Computed values

## Rb2OsF6 (Fm-3m), (111) surface, 14.9 Å film
hybrid DFT (HSE06) results
maximum local spin moment: 1.247 μB

## LaCmBr6 (P-6)
DFT (r2SCAN) results
maximum local spin moment: 6.545 μB

## TbAgTe2 (P-421m)
HSEsol results
maximum local spin moment: 6.027 μB

## K2MnGeF6 (R-3)
HSE12 results
maximum local spin moment: 4.446 μB

## Pd9NiIn2 (P4/mmm), Ag at the Pd position (site 3 of 4), 1/18 substitution
HISS results
remark: doubtful: the run may have ended in a false, metastable or unconverged electronic or spin state
maximum local spin moment: 1.559 μB

## AuCrO2 (P63/mmc)
r2SCAN+SOC results
remark: not the ground state
maximum local spin moment: 2.901 μB
magnitude of the largest atomic orbital magnetic moment: 0.019 μB

## La2Cr2O3Te2 (I4/mmm)
hybrid DFT (HSE06) results
remark: not the ground state
maximum local spin moment: 3.324 μB

## FePS4 (C2/m)
r2SCAN+rVV10 results
maximum local spin moment: 1.109 μB

## Na12Np4O15N (Cmm2)
PBEsol+SOC results
remark: doubtful: the moment doesn't fit the electron count, so bands are partly filled on this k-mesh
maximum local spin moment: 1.727 μB
magnitude of the largest atomic orbital magnetic moment: 1.297 μB

## Ba5Cr5O14 (P-3m1), Mo at the Cr position (site 3 of 3), 1/5 substitution
LDA+U results
remark: not the ground state
maximum local spin moment: 2.895 μB

## Ba2SrMn2O8 (R-3m)
MS0 results
maximum local spin moment: 1.566 μB

## Ta2VFe3 (R-3m), spins parallel
HISS results
maximum local spin moment: 2.991 μB